Simulation summary

SrCO3 (#198) by HSE -> calculated least direct gap 6.48 eV
AgNaRb2Br6 (#87) by HSE -> calculated least direct gap 1.05 eV
HgNbO3 (P21/c) by HSE -> calculated least direct gap 3.11 eV
MgPtH6 (Fm-3m) by HSE -> calculated least direct gap 4.22 eV
NiBaS2 (#24) by HSE -> calculated least direct gap 2.41 eV, density 4.52 g/cm³ [measured: NiBaS2 (tetragonal, P4/nmm): density = 4.93 g/cm³ (single crystal, from cell volume, X-ray)]
MnCuNaTe2 (#160) by HSE -> calculated least direct gap 1.63 eV
InAgCs2P2 (#72) by HSE -> calculated least direct gap 1.95 eV
BaNiB2O6 (#148) by r²SCAN+U -> calculated least direct gap 1.77 eV